{"formula": "AgAlSi2P4", "sg": "#121", "xc": "r2SCAN with the gap of HSE06, with independent particles", "n_max at 1550 nm": 3.28}
{"formula": "Ag2Zn2GeSiTe6", "sg": "#4", "xc": "r2SCAN with the gap of HSE06, with independent particles", "n_max at 1550 nm": 3.10}